| formula | symmetry | method | reflectance (450 nm) [%] | reflectance (550 nm) [%] | reflectance (633 nm) [%] | reflectance (650 nm) [%] |
|---|---|---|---|---|---|---|
| ZrIrPdGa | #119 | r2SCAN meta-GGA | 53 | 55 | 54 | 54 |
| DyPd2Ga | Pnma | r2SCAN meta-GGA | 49 | 51 | 55 | 55 |
| Ca2Ga5Sn | #63 | r2SCAN meta-GGA | 63 | 60 | 59 | 60 |
| Zr6ON | P-31c | r2SCAN meta-GGA | 51 | 51 | 53 | 53 |
| Sc3AuGe3 | #12 | r2SCAN meta-GGA | 48 | 49 | 49 | 49 |
| Y3SbTe2 | #164 | r²SCAN+rVV10 | 28 | 25 | 19 | 18 |
| Fe3Co | #10 | r2SCAN meta-GGA | 53 | 54 | 56 | 56 |
| WAlB | Cmcm | r2SCAN meta-GGA | 45 | 40 | 38 | 38 |
| Hf3Zr3PtBi2 | #189 | r2SCAN meta-GGA | 46 | 54 | 55 | 56 |
| La2Ga3Si | #187 | r2SCAN meta-GGA | 48 | 49 | 51 | 51 |
| YHg2 | #191 | r2SCAN meta-GGA | 44 | 49 | 55 | 55 |
| ScMgRh4Al2 | #123 | r2SCAN meta-GGA | 38 | 56 | 55 | 55 |
| Ca2MgPt4Ga3 | P-4m2 | r2SCAN meta-GGA | 53 | 64 | 65 | 66 |
| Ti3SiC | #63 | r2SCAN meta-GGA | 47 | 45 | 47 | 48 |
| Ni2AuIn | #225 | r2SCAN meta-GGA | 42 | 43 | 53 | 55 |
| Sr2CaAg3 | #164 | r2SCAN meta-GGA | 51 | 49 | 40 | 39 |
| Y3RuCu2 | #123 | r2SCAN meta-GGA | 45 | 52 | 53 | 53 |
| Sc3PtAl3Ge2 | #189 | r2SCAN meta-GGA | 49 | 52 | 49 | 49 |
| AuRh2Te4 | #12 | r2SCAN meta-GGA | 49 | 57 | 55 | 54 |
| HoNi2B2 | C2/c | r2SCAN meta-GGA | 45 | 52 | 51 | 53 |
| NdCuAl | #189 | r2SCAN meta-GGA | 52 | 55 | 55 | 55 |
| Sc2ZrSe | #63 | r2SCAN meta-GGA | 47 | 49 | 49 | 49 |
| Rh2CuAl | Fm-3m | r2SCAN meta-GGA | 52 | 55 | 55 | 55 |
| SmIrIn | #189 | r2SCAN meta-GGA | 53 | 47 | 48 | 50 |